Simulation summary

| crystal | symmetry | theory | enthalpy of formation [eV/atom] |
|---|---|---|---|
| trigonal V6Au2Al2C3 | P-3m1, No. 164 | DFT (r2SCAN) | -0.50 |
| tetragonal Li3Ru6Zn2P6 | I4/mmm, No. 139 | DFT (r2SCAN) | -0.64 |
| monoclinic CrCO3 | C2/c, No. 15 | r2SCAN+U | -1.70 |
| orthorhombic AgTl3Bi | Amm2, No. 38 | DFT (r2SCAN) | 0.10 |
| AgBiTe2 | R-3m | r2SCAN+rVV10 | -0.18 |
| CaMgP2Se6 | R3 | r2SCAN+rVV10 | -0.87 |
| triclinic NbKrBr5 | P-1, No. 2 | r2SCAN+rVV10 | -0.88 |
| LiInSi2O6 pyroxene | - | DFT (r2SCAN) | -2.66 |
| orthorhombic Cs2FeTiO4 | Cmc2_1, No. 36 | r2SCAN+U | -2.33 |
| monoclinic Tb2MgS4 | C2/m, No. 12 | r2SCAN+rVV10 | -2.19 |
| LiYGe | P-62m | DFT (r2SCAN) | -0.82 |
| TiTaWAl5 | P4/mmm | r2SCAN+SOC | -0.25 |